Computed values

Calculations on LaYMgGa [F$\bar{4}$3m] with r²SCAN yield a color coordinate L* of 81, a redness (a*) of -3, a b* coordinate in CIELAB colour space of 1 and a chroma in the CIE L*a*b* colour space of 4.